Computed values

Formula  Space group  Theory  Unit-cell volume [Å³]  Number of formula units Z  Volume per atom [Å³]
tetragonal Li4TiZr3  I4mm  PW91  333.2  2  20.82